| compound | space group | system | functional | remark | result |
|---|---|---|---|---|---|
| TaWS4 | P-3m1, trigonal | neutral S vacancy (site 1 of 4), 36 atoms per supercell, pure elements as reference | LAK | doubtful: it includes the strain energy of another functional's geometry | formation energy 2.6 eV |
| B2NP | P-4m2 | -1.5% biaxial strain in the (001) plane | PBEsol | - | elastic constant C13 135.9 GPa; elastic constant C33 515.0 GPa; elastic constant C44 250.8 GPa; energy relative to the unstrained cell 6.332 meV/atom; mean in-plane stress, positive in tension -8.053 GPa; Poisson's ratio (Hill average) 0.166 |